Simulation summary

## SnHfI8 (space group P2)
PBE+D3(BJ) results
unit cell volume (10 atoms): 400.2 Å³

## U3O7F (space group Amm2)
r²SCAN+U results
volume of the conventional unit cell (Z = 2): 344.1 Å³

## KRbCs4Sb2 (space group P-6m2)
PET-MAD-S 1.6 (machine-learned potential) results
volume of the unit cell (8 atoms): 421.2 Å³

## TaMo3Ni2 (space group Fmm2)
BEEF-vdW results
cell volume V (Z = 4): 351.7 Å³

## GaScO3 (space group P63/mmc)
MACE-MPA-0+D3(BJ) (machine-learned potential) results
volume of the unit cell: 111.6 Å³
number of atoms in the cell: 10

## Ru3W5 (space group Cmmm)
SCAN+rVV10 results
unit cell volume: 238.3 Å³
number of atoms in the cell: 16

## VHf2Si2Ge (space group Cmmm)
r²SCAN+rVV10 results
unit-cell volume (12 atoms): 192.8 Å³
volume per atom: 16.07 Å³

## GaInSe2 (space group P-6m2)
PBE+D3(BJ) results
volume of the conventional unit cell (8 atoms): 215.0 Å³
volume per atom: 26.88 Å³

## Na2Mg2PBi (space group P4mm)
r²SCAN results
unit cell volume (Z = 1): 149.0 Å³

## NiRh2LaB (space group P4/mmm)
HSE06 results
conventional cell volume (5 atoms): 73.35 Å³
volume per atom: 14.67 Å³

## NbMoSe4 (space group P21/m)
PBE+D3(BJ) results
unit cell volume: 247.1 Å³
number of formula units Z: 2
volume per atom: 20.59 Å³

## CaRbAs (space group P63/mmc)
r²SCAN+rVV10 results
unit cell volume: 169.9 Å³
number of atoms in the cell: 6

## InAg8 (space group I4/mmm)
BEEF-vdW results
cell volume: 343.3 Å³
number of formula units Z: 2

## WRhNi6 (space group I4/mmm)
SevenNet-l3i5 (machine-learned potential) results
unit cell volume (Z = 2): 190.9 Å³

## Ti2B5 (space group C2/m)
PBE results
unit cell volume: 232.7 Å³
number of formula units Z: 4
volume per atom: 8.310 Å³

## TlLiI2 (space group P4/mmm)
MACE-MPA-0 (machine-learned potential) results
unit-cell volume (Z = 1): 137.4 Å³
volume per atom: 34.35 Å³

## Ga3CoY (space group Pm-3m)
r²SCAN results
cell volume (Z = 3): 249.4 Å³
volume per atom: 16.63 Å³

## alpha-Cr
PBEsol results
unit cell volume: 22.25 Å³
number of atoms in the cell: 2

## AlGa4N5 (space group I-4m2)
PET-MAD-S 1.6 (machine-learned potential) results
unit cell volume: 223.7 Å³
number of formula units Z: 2
volume per atom: 11.18 Å³

## AuHgMgLuS4 (space group P2/m)
HSEsol results
unit cell volume: 192.6 Å³
number of atoms in the cell: 8

## In3Te4 (space group C2/m)
r²SCAN+D3(BJ) results
cell volume V: 435.2 Å³
number of atoms in the cell: 14

## Nd5Pr3Ni2Cd2 (space group F-43m)
PBE results
cell volume V: 2731 Å³
number of formula units Z: 8

## KLuO2 (space group P63/mmc)
SevenNet-0 (machine-learned potential) results
unit-cell volume (Z = 2): 123.8 Å³

## Sr2Mn2Zn5F18 (space group P-1)
PBE+U results
volume of the conventional unit cell (Z = 1): 363.7 Å³

## ZrSbS2 (space group Pmm2)
PBE results
volume of the unit cell: 90.42 Å³
number of atoms in the cell: 4
volume per atom: 22.60 Å³

## Pt4Al3Ga (space group Im-3m)
PBEsol results
cell volume: 230.5 Å³
number of atoms in the cell: 16

## C5H5Cs (space group Pnma)
r²SCAN+rVV10 results
conventional cell volume: 535.9 Å³
number of atoms in the cell: 44
volume per atom: 12.18 Å³

## Sn2Ge5Si5 (space group P3m1)
MACE-MPA-0 (machine-learned potential) results
unit cell volume: 286.3 Å³
number of formula units Z: 1

## SnCoIrV (space group F-43m)
SevenNet-0 (machine-learned potential) results
unit-cell volume: 238.2 Å³
number of formula units Z: 4

## BiHg4Ca2Ba2Sb3 (space group Cm)
PET-MAD-S 1.6 (machine-learned potential) results
volume of the unit cell (24 atoms): 753.4 Å³

## NbTi4C4 (space group I4/m)
PBEsol results
unit cell volume: 201.9 Å³
number of atoms in the cell: 18

## Sn2K3RbI12 (space group P1)
PBEsol+D3(BJ) results
volume of the conventional unit cell: 667.3 Å³
number of formula units Z: 1